Computed values

WSi2 (space group Fddd) (temperature: 300) was studied in Boltzmann equation in PET-MAD, on a structure that the potential relaxed and DFT didn't, where its mean ratio of phonon linewidth to phonon frequency at 300 K from the Boltzmann equation with MLIP force constants equals 0.55 %, its off-diagonal fraction κ$_{OD}$/κ$_L$ at 300 K (phonon Boltzmann transport, MLFF) equals 3.05 %, its fraction of the scattering of heat-carrying phonons arising from four-phonon (4ph) processes at 300 K in a Boltzmann transport calculation with a machine learning interatomic potential (MLIP) equals 1.9 % and its Λ at κ$_{cum}$/κ$_L$ = 0.5 (MLP-based phonon BTE, 300 K) equals 55.2 nm. Li3Ni4SbO8 (space group C2/m) (temperature: 300) was studied in Boltzmann equation in PET-OMat, on a structure that the potential relaxed and DFT didn't, where its mean ratio of phonon linewidth to phonon frequency at 300 K from the Boltzmann equation with MLIP force constants equals 7.68 %, its fraction of the scattering of heat-carrying phonons arising from four-phonon (4ph) processes at 300 K in a Boltzmann transport calculation with a machine learning interatomic potential (MLIP) equals 17.0 % and its Λ at κ$_{cum}$/κ$_L$ = 0.5 (MLP-based phonon BTE, 300 K) equals 15.9 nm. Rb$_2$HgGeTe$_4$ (space group C2/c) (temperature: 300) was studied in Boltzmann equation in PET-MAD, on a structure that the potential relaxed and DFT didn't, where its mean ratio of phonon linewidth to phonon frequency at 300 K from the Boltzmann equation with MLIP force constants equals 10.70 %.